Simulation summary

* TaAcO4 in Cmc21: HSE net moment 0.00 μB/formula unit
* Sc3BC in R-3m: r²SCAN net moment 0.00 μB/formula unit
* TaCrCa2O6 in I4/m: r²SCAN+U net moment 0.00 μB/formula unit
* Ba3Li4Si8 in C2/m: r²SCAN+rVV10 net moment 0.00 μB/formula unit
* LiCaNi2As2 in P-3m1: r²SCAN net moment 0.00 μB/formula unit
* Y2Fe2Br in P-6m2: GGA-PBE net moment 1.97 μB/formula unit
* BeCo4Sc2Si in R-3m: GGA-PBE net moment 0.00 μB/formula unit
* Ce2Rb5Br12 in C2/m: r²SCAN+U net moment 1.00 μB/formula unit
* BaSb2Te4 in C2/m: r²SCAN+rVV10 net moment 0.00 μB/formula unit
* NaGeSbO5 in C2/c: GGA-PBE net moment 0.00 μB/formula unit
* AgNi2La2 in Cmmm: r²SCAN+rVV10 net moment 0.00 μB/formula unit
* ScO2H in R-3m: r²SCAN net moment 0.00 μB/formula unit
* La2ThO4F2 in P-3m1: r²SCAN net moment 0.00 μB/formula unit
* manganese selenide in P-43m: r²SCAN+rVV10 net moment 2.5 μB/formula unit
* PuAgFr2Br6 in Fm-3m: r²SCAN+rVV10 net moment 5.0 μB/formula unit
* Cu2Co8In5Ga in I4/mmm: GGA-PBEsol (remark: another spin order may be lower) net moment 2.32 μB/formula unit
* Zn2Ag4Sc3 in Cccm: r²SCAN+rVV10 net moment 0.00 μB/formula unit
* HgMnSeTe in P3m1: TASK (remark: not the ground state) net moment 5.0 μB/formula unit
* CsH2F3 in C2: r²SCAN net moment 0.00 μB/formula unit
* ZnRhYSi in I41/amd: r²SCAN net moment 0.00 μB/formula unit
* CdTi8B14Sb in P-3m1: r²SCAN net moment 0.00 μB/formula unit
* Na2Ca(CO3)2 in P-4: r²SCAN net moment 0.00 μB/formula unit
* InGdBa2Te5 in Cmc21: PBE0 (remark: in its own antiferromagnetic order) net moment 0.00 μB/formula unit
* CePb2TaO6 in R3: MS2 (remark: another spin order may be lower) net moment 1.0 μB/formula unit
* BeScAsS in P3m1: r²SCAN+rVV10 net moment 0.00 μB/formula unit
* FeF3 in Fd-3m: r²SCAN+U net moment 0.00 μB/formula unit
* SnGa4TeSe3 in Pa-3: r²SCAN+rVV10 net moment 0.00 μB/formula unit
* Co3SiO5 in Pmn21: PBE+U net moment 0.00 μB/formula unit
* OsFe2As6 in Pnnm: r²SCAN net moment 0.00 μB/formula unit
* double perovskite barium nickel tungstate: PBE+U (remark: in its own antiferromagnetic order) net moment 0.00 μB/formula unit
* WZr6GdO16 in I422: r²SCAN (remark: the magnetic order is undecided) net moment 8.00 μB/formula unit
* Fe2Li3O5 in C2: r²SCAN+U net moment 4.0 μB/formula unit